At the r2SCAN level, corundum-type Ta2Mg4O9 shows a cohesive energy E_c including the spin-orbit interaction of 6.26 eV per atom.

At the r2SCAN+rVV10 level, C9H21Cl2N3OPt in P-1, No. 2 shows a cohesive energy E_c including the spin-orbit interaction of 4.19 eV per atom.